{"formula": "RhSeF", "sg": "C2/m", "case": "at 300 K", "xc": "r2SCAN+rVV10", "median free path (heat carriers) [nm]": 39, "median speed (heat carriers) [km/s]": 2.4, "median lifetime (heat carriers) [ps]": 15}
{"formula": "CsCl-type VMn", "xc": "r2SCAN+SOC", "spin magnetisation [T]": 0.11}